Simulation summary

| compound | space group | theory | result |
|---|---|---|---|
| YbPd(CO₃)₂ | P1̄, no. 2 | r2SCAN | density of states at the Fermi energy including spin-orbit interaction 0.93 per eV per atom |
| MgHf₂MnIr₂Al₂ | P4̄m2, no. 115 | r2SCAN | density of states at the Fermi energy including spin-orbit interaction 0.17 per eV per atom; E_coh (SOC) 5.33 eV per atom |
| CoPt₄Cu | P4/mmm, no. 123 | r2SCAN | density of states at the Fermi energy including spin-orbit interaction 0.81 per eV per atom; E_coh (SOC) 4.97 eV per atom |
| TlNiNpSe₃ | P2₁/m, no. 11 | r2SCAN+rVV10 | density of states at the Fermi energy including spin-orbit interaction 0.34 per eV per atom |